SrCa3F8 (Pm-3m) by r2SCAN meta-GGA → elastic constant (C11) 158 GPa, elastic constant (C12) 48.6 GPa, elastic constant (C44) 33.5 GPa